DFT results

[GGA-PBEsol] CuHg2BSe3S (space group P1): conventional cell volume = 169.4 Å³, number of formula units Z = 1, volume per atom = 21.18 Å³
[GGA-PBEsol] TaRuIrCu (space group Pmmm): cell volume = 55.99 Å³, number of formula units Z = 1, volume per atom = 14.00 Å³
[GGA-PBEsol] InYAuAg (space group #216): cell volume V (16 atoms) = 324.9 Å³
[r2SCAN meta-GGA] Na2Zn2TeO6 (space group #20): unit-cell volume (Z = 4) = 534.2 Å³
[HSE06 hybrid DFT] strontium hafnium sulfide (space group #148): volume of the unit cell (hexagonal axes, 30 atoms) = 757.8 Å³, volume per atom = 25.26 Å³
[HSE06 hybrid DFT] LiGaAl2O2N2 (space group #26): conventional cell volume (16 atoms) = 168.2 Å³
[SevenNet-0 (machine-learned potential)] AuCrTe2 (space group #166): cell volume V (hexagonal axes, 12 atoms) = 352.7 Å³
[PW91] HfWN (space group #156): conventional cell volume = 41.36 Å³, number of atoms in the cell = 3
[r2SCAN meta-GGA] Li2PdGe (space group #216): unit cell volume (Z = 4) = 218.6 Å³
[HSE12] Mg2Ge2SbAs2P (space group #5): volume of the unit cell = 403.0 Å³, number of atoms in the cell = 16, volume per atom = 25.19 Å³
[r2SCAN meta-GGA] BaMgGe (space group #129): volume of the unit cell = 173.8 Å³, number of formula units Z = 2
[PET-OMat-S (machine-learned potential)] Co3AgCu4 (space group #8): unit cell volume = 197.0 Å³, number of formula units Z = 2
[r2SCAN+rVV10] Ga4B9N9Se4 (space group #166): unit cell volume (hexagonal axes, 156 atoms) = 2182 Å³
[GGA-PBE] SnBi (space group #119): unit cell volume (Z = 2) = 126.6 Å³
[r2SCAN+rVV10] tungsten disulfide (space group #187): unit-cell volume = 168.0 Å³, number of atoms in the cell = 9, volume per atom = 18.67 Å³
[r2SCAN+rVV10] FrTl5Cl6 (space group #12): cell volume V = 810.5 Å³, number of atoms in the cell = 24, volume per atom = 33.77 Å³
[PET-OMAD-S (machine-learned potential)] Na3PS2Se2 (space group #4): volume of the unit cell = 357.1 Å³, number of atoms in the cell = 16
[MACE-MPA-0 (machine-learned potential)] Co4GeSi3 (space group #146): conventional cell volume (hexagonal axes, 24 atoms) = 267.2 Å³
[HSE06 hybrid DFT] RhPS (space group #198): cell volume = 177.5 Å³, number of formula units Z = 4
[PBE0] rhombohedral antimony telluride (space group #166): cell volume (hexagonal axes) = 512.1 Å³, number of formula units Z = 3
[r2SCAN meta-GGA] La2Au6Al (space group #164): unit-cell volume = 195.1 Å³, number of atoms in the cell = 9
[PET-OMATPES (a learned potential that was trained on r2SCAN), at its own relaxed structure and not DFT's] rhombohedral B4C (space group R-3m): volume of the unit cell (hexagonal axes, Z = 9) = 332.1 Å³, volume per atom = 7.380 Å³
[r2SCAN meta-GGA] Ca5Sb3Cl (space group #193): unit cell volume = 506.3 Å³, number of formula units Z = 2, volume per atom = 28.13 Å³
[PET-MAD-S 1.6 (machine-learned potential)] GaAlAsSb (space group #156): volume of the conventional unit cell = 104.6 Å³, number of formula units Z = 1, volume per atom = 26.15 Å³